Computed values

We ran r2SCAN+rVV10 on the yttrium bismuth selenide YBiSe3 (#160) (at 600 K) and found that its lattice thermal conductivity is 1.5 W/(m K), its isotopically pure lattice thermal conductivity is 1.5 W/(m K), its lattice thermal conductivity in 100 nm grains is 1.1 W/(m K), its lattice thermal diffusivity is 1.0 mm²/s, its isochoric heat capacity is 1.44 MJ/(m³ K) and its heat capacity weighted anharmonic linewidth percent of frequency is 4.0. When MgFe2O4 (Fd-3m) (at 600 K) is calculated with r2SCAN+U, the lattice thermal conductivity is 9.5 W/(m K), the isotopically pure lattice thermal conductivity is 9.5 W/(m K), the lattice thermal conductivity in 100 nm grains is 5.8 W/(m K), the lattice thermal diffusivity is 2.7 mm²/s, the isochoric heat capacity is 3.54 MJ/(m³ K) and the heat capacity weighted anharmonic linewidth percent of frequency is 4.0. We ran DFT-r2SCAN on the sodium cadmium oxide Na14Cd2O9 (#147) (at 300 K) and found that its lattice thermal conductivity (a) is 2.5 W/(m K), its lattice thermal conductivity (b) is 2.5 W/(m K) and its lattice thermal conductivity (c) is 2.3 W/(m K). We ran r2SCAN+U on LTT La2NiO4 (at 300 K) and found that its lattice thermal conductivity is 2.8 W/(m K), its isotopically pure lattice thermal conductivity is 2.8 W/(m K), its lattice thermal conductivity in 100 nm grains is 2.4 W/(m K), its lattice thermal diffusivity is 1.1 mm²/s, its isochoric heat capacity is 2.57 MJ/(m³ K) and its heat capacity weighted anharmonic linewidth percent of frequency is 5.0. We ran r2SCAN+rVV10 on CrMoSe2S2 (#187) (at 300 K) and found that its lattice thermal conductivity is 42 W/(m K), its isotopically pure lattice thermal conductivity is 48 W/(m K), its lattice thermal conductivity in 100 nm grains is 19 W/(m K), its lattice thermal diffusivity is 22 mm²/s, its isochoric heat capacity is 1.92 MJ/(m³ K) and its heat capacity weighted anharmonic linewidth percent of frequency is 0.41. We ran DFT-r2SCAN on gadolinium pyrosilicate (#62) (at 300 K) and found that its lattice thermal conductivity is 4.8 W/(m K), its isotopically pure lattice thermal conductivity is 4.8 W/(m K), its lattice thermal conductivity in 100 nm grains is 3.0 W/(m K), its lattice thermal diffusivity is 2.2 mm²/s, its isochoric heat capacity is 2.18 MJ/(m³ K) and its heat capacity weighted anharmonic linewidth percent of frequency is 1.8. We ran DFT-r2SCAN on the copper manganese chromium sulfide CuMnCr4S8 (#216) (at 300 K) (remark: metallic, and in good metals electrons carry most of the heat; the lattice part leaves out scattering by electrons, so may be too high) and found that its lattice thermal conductivity is 14 W/(m K), its isotopically pure lattice thermal conductivity is 14 W/(m K), its lattice thermal conductivity in 100 nm grains is 6.1 W/(m K), its lattice thermal diffusivity is 6.6 mm²/s, its isochoric heat capacity is 2.07 MJ/(m³ K) and its heat capacity weighted anharmonic linewidth percent of frequency is 0.78. When the neodymium thulium sulfide NdTm3S6 (#11) (at 300 K) is calculated with DFT-r2SCAN, the lattice thermal conductivity (a) is 2.5 W/(m K), the lattice thermal conductivity (b) is 4.6 W/(m K) and the lattice thermal conductivity (c) is 3.5 W/(m K).